Computed values

Ga₃Hf₂ in Fdd2 by DFT (r2SCAN) => shear elastic modulus 73.3 GPa, Young's modulus E 185 GPa, Poisson ratio 0.26, mass density 10.8 g/cc, bulk modulus B 129 GPa, Ranganathan–Ostoja-Starzewski anisotropy index 0.12
HfPtRhIn in F-43m by DFT (r2SCAN) => frequency of the lowest Γ-point optical mode (negative values denote imaginary frequencies) 82.01 cm^-1
HfI₄ (hafnium iodide) in C2/c, Cuᵢ center, in the growth that favours it most by r2SCAN+rVV10 with HSE06 band edges => defect formation enthalpy with the Fermi energy at midgap 0.53 eV
(In₂O₃)₀.₆₉₉(SnO₂)₀.₂₃(Ga₂O₃)₀.₀₇₁ glass by r2SCAN+rVV10 (remark: a learned potential made the glass; this method failed its lab check; its conductivities tend to be low) => Allen-Feldman thermal conductivity at 300 K 0.802 W/(m·K), thermal diffusivity at 300 K 0.321 mm²/s